DFT results

ZrO2 (Pnma) by r2SCAN shifted to the HSE06 gap -> refractive index along the a axis at 589 nm 2.14, refractive index along the b axis at 589 nm 2.22, refractive index at 589 nm for light polarized along c 2.20 [lab value: ZrO2 (phase not stated): refractive index = 2.2 (at 633 nm), refractive index = 2.2 (mean index)]
CuMn2(PO4)3 (P-1) by r2SCAN+U shifted to the HSE06 gap -> index of refraction at 589 nm for light polarized 51° from the c-axis 1.97, 589 nm refractive index along an indicatrix axis inclined at 17° to b 2.05, RI at 589 nm (vibration direction 29° from a) 2.10
PdNaKCl6 (P312, #149) by r2SCAN+rVV10 shifted to the HSE06 gap -> refractive index perpendicular to the c axis at 589 nm 2.05, refractive index at 589 nm for light polarized along c 2.02
barentsite (Na7Al(CO3)2(HCO3)2F4) by r2SCAN shifted to the HSE06 gap -> 589 nm refractive index along an indicatrix axis inclined at 14° to b 1.39, RI at 589 nm (vibration direction 49° from a) 1.52, index of refraction at 589 nm for light polarized 24° from the c-axis 1.56